Within rSCAN, Fe₂MnNi₂ (space group I4mm) (remark: another spin order may be lower) is found to have a total magnetic moment per formula unit of 9.80 μ_B.

FeCoPtPd (space group Pmmm) was studied in DFT-PBEsol (remark: another spin order may be lower), where its total magnetic moment per formula unit equals 5.48 μ_B.

TiMoB₂O₈ (space group I4̄m2) was studied in DFT-r2SCAN, where its total magnetic moment per formula unit equals 0.00 μ_B.

Within DFT-r2SCAN, Ba₄Zn₃Ga₅ (space group P6̄m2) (remark: the magnetic order is undecided) is found to have a total magnetic moment per formula unit of 0.1 μ_B.